## CSi5 [#10], (001) in-plane biaxial strain of -2.25%
r²SCAN results
longest distance from C to its first shell of neighbours: 1.632 Å